Computed values

At the DFT (PBEsol) level, tetragonal CePdAl3 (I4mm, tetragonal) shows a unit cell volume of 191.8 Å³, a number of formula units Z of 2 and a volume per atom of 19.18 Å³.
According to r2SCAN meta-GGA, ZnHfZrN3 (R3m) has a unit cell volume (hexagonal axes) of 217.4 Å³ and a number of atoms in the cell of 18.
According to optPBE-vdW, Hf2Ti3Mn (R-3m) has a unit cell volume (hexagonal axes, 18 atoms) of 315.2 Å³ and a volume per atom of 17.51 Å³.
According to DFT (PBEsol), orthorhombic CdBe4STe4 (Imm2, orthorhombic) has a unit cell volume (Z = 2) of 448.1 Å³ and a volume per atom of 22.41 Å³.
At the r2SCAN meta-GGA level, triclinic Be2SiO4 (P-1, triclinic) shows a unit cell volume (Z = 6) of 371.3 Å³.
At the rev-vdW-DF2 level, monoclinic CaICl (C2/m, monoclinic) shows a unit cell volume (Z = 4) of 409.3 Å³.
At the r2SCAN meta-GGA level, monoclinic La3Au2Sn4 (C2/m, monoclinic) shows a unit cell volume of 506.7 Å³ and a number of formula units Z of 2.
According to SevenNet-l3i5 (machine-learned potential), tetragonal RuMn2Al3 (P4/mmm, tetragonal) has a unit cell volume (Z = 1) of 78.54 Å³.
At the rVV10 level, monoclinic OsS2I12 (C2/m, monoclinic) shows a unit cell volume of 1195 Å³ and a number of formula units Z of 2.
At the PET-OMat-S (machine-learned potential) level, Rh2O3 (R-3c) shows a unit cell volume (hexagonal axes, 30 atoms) of 324.6 Å³.
According to SOGGA, monoclinic K2Li4Ac2BiSb3 (Cm, monoclinic) has a unit cell volume (Z = 2) of 706.5 Å³.
At the SevenNet-l3i5 (machine-learned potential) level, rhombohedral CsNdS2 (R-3m, rhombohedral) shows a unit cell volume (hexagonal axes) of 380.7 Å³ and a number of atoms in the cell of 12.
According to r2SCAN meta-GGA, cubic ScMn3Co4Sb4 (P-43m, cubic) has a unit cell volume of 209.6 Å³ and a number of atoms in the cell of 12.
According to r2SCAN meta-GGA, CsRbPbF6 (P312) has a unit cell volume of 220.3 Å³ and a number of atoms in the cell of 9.
At the r2SCAN meta-GGA level, cubic HfTiReAl (F-43m, cubic) shows a unit cell volume of 268.0 Å³ and a number of formula units Z of 4.
According to RPBE, Pb2ScNbO6 (Amm2) has a unit cell volume (20 atoms) of 295.6 Å³.